Simulation summary

Q: What does r2SCAN+U give for tetragonal TiMg30CaO32 in P4/mmm?
A: The energy above the ground-state hull is 32 meV per atom and the ρ_calc is 3.63 g/cm^3.

Task: estimate the r2SCAN+U result for monoclinic PtNiY2O6 in P21/c.
Answer: energy above the ground-state hull 23 meV per atom, ρ_calc 7.66 g/cm^3 and heat of formation with spin-orbit effects included -2.510 eV atom⁻¹

Task: estimate the HSE06 result for tetragonal Zn2HfY in P4/mmm.
Answer: density of states within about 0.4 eV of the Fermi energy 0.479 states/eV per atom

Q: What does r²SCAN give for orthorhombic AgLuBaSe3 in Cmcm (remark: without LO-TO splitting)?
A: The top zone-centre optical mode is 184 cm^-1.

Q: What does r²SCAN give for orthorhombic AgPt2Mg3 in Cmmm?
A: The n(Pt 5d) per atom summed over filled states is 9.4, the normalized first moment of the occupied Pt 5d projected density of states about E_F is -3.34 eV, the n(Ag 4d) per atom summed over filled states is 9.9 and the normalized first moment of the occupied Ag 4d projected density of states about E_F is -5.55 eV.

Q: What does r²SCAN give for orthorhombic Ga3Au5Ba in Cmcm?
A: The Ba 5d partial density of states at the Fermi level per eV per Ba atom is 0.40, the Au 5d partial density of states at the Fermi level per eV per Au atom is 0.093, the Ga 4s partial density of states at the Fermi level per eV per Ga atom is 0.080 and the Ga 4p partial density of states at the Fermi level per eV per Ga atom is 0.49.

Q: What does r2SCAN+rVV10 with HSE06 band edges give for a ZrSe2/Mo0.75W0.25S2 heterobilayer?
A: The ΔE_c (ZrSe2 relative to Mo0.75W0.25S2) is -0.817 eV.

Task: estimate the r²SCAN result for tetragonal Al5Ni2Zr in I4/mmm.
Answer: compressive thermal stress along a per unit temperature rise in a fixed cell at 300 K 4.2 MPa/K, temperature derivative of thermal pressure in the b direction at 300 K 4.2 MPa/K and thermal pressure coefficient along the c axis at 300 K 3.8 MPa/K